Computed values

Q: What does r²SCAN give for As1 C2 Sn1 V4 [P-6m2]?
A: The formation energy from the elements is -0.5 eV atom⁻¹.